Computed values

InGa2Al3As6 (Pm)
functional: PET-OMat-S+D3(BJ) (machine-learned potential)
cell volume (Z = 1): 284.2 Å³

Ni6GaGe (Fm-3m)
functional: r²SCAN
volume of the conventional unit cell: 353.6 Å³
number of atoms in the cell: 32

rhombohedral PbSnBi₂ (R3m)
functional: PET-OMat-S (machine-learned potential)
conventional cell volume (hexagonal axes): 413.1 Å³
number of formula units Z: 3

orthorhombic carbon bisulfide (CS₂) (Pbcn)
functional: rVV10
cell volume V (Z = 4): 304.0 Å³
volume per atom: 25.33 Å³